Computed values

Sn$_{3}$SSe$_{2}$ in Immm by r²SCAN -> unit cell volume (12 atoms) 316.5 Å³, volume per atom 26.37 Å³
LiNaSe$_{2}$ in P-3m1 by LDA -> unit cell volume (16 atoms) 334.3 Å³